compound, space group, system, functional, remark, result, observed
SrMnInBr₅, C2/c, -, r²SCAN+U+rVV10, -, energy above hull 89 meV/atom; density 3.81 g/cm³, -
Cs₂BaNpO₆, Fm3̄m, -, r2SCAN meta-GGA, -, states at Fermi level with spin-orbit coupling 0.90 per eV per atom, -
Rh5Zn4In, P4/mmm, -, r2SCAN meta-GGA, -, mean Bader charge (Rh) -0.51 e; mean Bader charge (Zn) 0.46 e; mean Bader charge (In) 0.70 e, -
TiNiSb, F-43m, -, revPBE+D3, -, formation energy -0.54 eV per atom, -
chalcopyrite CdSnAs2, I-42d, +1.5% biaxial strain in the (001) plane, r2SCAN meta-GGA, -, calculated band gap 0.00 eV, "unstrained CdSnAs2 (chalcopyrite, I-42d): band gap = 0.26 eV (298 K)"
(Mg₀.₉₂₈₅Pd₀.₀₇₁₅)₂Si, Fm3̄m, statistically disordered mixed crystal, r2SCAN meta-GGA, -, mixing energy 45.2 meV/atom; interaction parameter 1.022 eV per shared site; net spin moment 0.00 μB/atom; density 2.36 g/cm³; volume above Vegard's law -0.2 %, -
TlCuRhCl₆, C2, -, r²SCAN+U+rVV10, -, largest spin moment within a sphere 0.58 μB, -
Mg₅FeO₆, C2/m, -, HSE06 hybrid DFT, -, sizes of the largest moments within atomic spheres (Fe) 3.47 μB, -
monolayer InSe contacted by Cu(100), -, -, r²SCAN+rVV10 with HSE06 band edges, "this method failed a lab check: a barrier's change between two contacts, against spectra", electron barrier 0.249 eV; hole barrier 2.163 eV, -
Mg₂TiRh₂, Cmmm, -, r2SCAN meta-GGA, -, plasma frequency 3.57 eV; rms Fermi velocity 5.08 ×10⁵ m/s; resistivity times mean free path 22.3 ×10⁻¹⁶ Ω m²; lowest plasma frequency 2.54 eV; highest plasma frequency 4.94 eV; resistivity times mean free path along best axis 12.1 ×10⁻¹⁶ Ω m², -
SrLa₂PtO₅, P4/mbm, -, r2SCAN meta-GGA, -, shear modulus 30.8 GPa; Young's modulus 85.1 GPa; Poisson ratio 0.38; density 7.71 g/cm³; hydrostatic bulk modulus 119 GPa; universal anisotropy index 3.2, -
TiVInC, P6₃mc, "neutral Ti self-interstitial, cell size N_atoms = 32", DFT (PBEsol), -, density of states within about 0.4 eV of the Fermi level 0.578 states/eV per atom, -
Na₄Cd₂Si₃O₁₀, C2/c, -, HSE06 hybrid DFT, -, electronic permittivity 2.61; refractive index 1.62; birefringence 0.022; reflectance below the gap 0.055; electronic polarisability 20.9 Å³ per formula unit, -
Fe₂Ni₃Ir₅, C2/m, -, r2SCAN meta-GGA, -, elastic constant (C11) 471 GPa; elastic constant (C12) 213 GPa; elastic constant (C13) 167 GPa; elastic constant (C22) 375 GPa; elastic constant (C23) 210 GPa; elastic constant (C33) 432 GPa, -
PbCuAsO₄, P1̄, -, r²SCAN+U, -, shear modulus 18 GPa; Young's modulus 44 GPa, -
AuInSnSe₃, Cmcm, -, r²SCAN+rVV10, -, energy above hull 29 meV/atom; cohesive energy 3.45 eV/atom; density 7.37 g/cm³; formation energy with spin-orbit coupling -0.433 eV/atom, -
Zn3GaO4, I-42m, -, r2SCAN meta-GGA, -, shear modulus 41.2 GPa; Young's modulus 113 GPa; Poisson ratio 0.37; density 5.65 g/cm³; hydrostatic bulk modulus 142 GPa; universal anisotropy index 0.67, -
Hf₂SnSb₃, P4̄m2, -, N12, without LO-TO splitting, highest zone-center phonon frequency 213 cm⁻¹, -
orthorhombic zirconium tungsten phosphate, -, Zr self-interstitial, r²SCAN with HSE06 band edges, further charges may be stable, transition level above valence band (+4/+3) 3.23 eV; transition level below conduction band (+4/+3) 2.04 eV; transition level above valence band (+3/+2) 3.96 eV, -
TiCoIrAl, Pmmm, fixed TiCoNiAl cell, LAK, -, net magnetic moment 0.25 μB per atom, -
GaAl₄Sb₅, I4̄, "temperature: 900, bands: hse06, carriers: holes, doping: 19", "AMSET without the carriers' screening of phonons (r²SCAN's bands fitted to HSE06's, with spin-orbit coupling)", -, Seebeck coefficient with 10¹⁹ holes per cm³ at 900 K by AMSET 397 μV/K; peak power factor with holes at 900 K by AMSET 45.7 μW/(cm K²); peak power factor with holes at 900 K by AMSET along the best axis 45.7 μW/(cm K²); ratio of the best axis's peak power factor with holes at 900 K by AMSET to the worst axis's at that doping 1.0; peak figure of merit with holes at 900 K for an assumed lattice 1.77, -
Tl4HfS4, P-1, -, HSE06 hybrid DFT, -, calculated least direct gap 2.13 eV; calculated band gap with spin-orbit coupling 1.94 eV; calculated least direct gap with spin-orbit coupling 2.01 eV, -
SrSnTeO6, P-31c, -, r2SCAN meta-GGA, -, mean Bader charge (Sr) 1.72 e; mean Bader charge (Sn) 2.57 e; mean Bader charge (Te) 3.41 e; mean Bader charge (O) -1.28 e, -
MgGa₂GeN₄, I4̄2m, vacancy on the N sublattice, HSE06 hybrid DFT, -, transition level above valence band (+3/+2) 0.37 eV; transition level below conduction band (+3/+2) 3.06 eV; transition level above valence band (+2/+1) 0.47 eV; transition level below conduction band (+2/+1) 2.96 eV; transition level above valence band (+1/0) 2.94 eV; transition level below conduction band (+1/0) 0.49 eV, -